Calculated properties

| formula | symmetry | case | lab value | method | remark | formation energy from the elements [eV/atom] |
|---|---|---|---|---|---|---|
| ScMgIn | P6_3/mmc | - | - | DFT-r2SCAN | - | -0.39 |
| TiCr2In | I4/mmm | - | - | DFT-r2SCAN | - | -0.12 |
| CaZn2Si | R-3m | - | - | DFT-PBEsol | - | -0.16 |
| Rb2CaMgF6 | Fm-3m | - | - | PET-MAD-S 1.6 (machine-learned potential) | - | -3.67 |
| Ac4FeAl3O12 | R-3m | - | - | r2SCAN+U | - | -3.47 |
| CaSi2 | I4_1/amd | - | CaSi2 (R-3m): formation enthalpy -151 kJ/mol | DFT-HSE06 | - | -0.32 |
| Pt2GaB2 | C2/m | - | - | DFT-r2SCAN | - | -0.28 |
| La6PdCu | I4/mmm | - | - | DFT-r2SCAN | - | -0.23 |
| Zn2TaN3 | Imm2 | - | - | DFT-HSE06 | - | -0.57 |
| C28H26Si2 | P-1 | - | - | rVV10 | doubtful: the cell isn't fully relaxed | -0.07 |
| Ti(Te0.7425S0.2575)2 | P-3m1 | random solid solution | - | r2SCAN+rVV10 | - | -1.00 |
| Rb3Ce3NpS8 | R-3m | - | - | r2SCAN+rVV10 | - | -2.06 |
| Mn2Fe3Ge | P2/c | - | - | DFT-r2SCAN | - | 0.06 |
| LaZrGe | P4/nmm | - | - | DFT-r2SCAN | - | -0.75 |
| L12 Mn3Ge | Pm-3m | - | - | DFT-r2SCAN | - | -0.13 |
| La2NiRuO6 | P21/c | - | - | DFT-r2SCAN | - | -2.51 |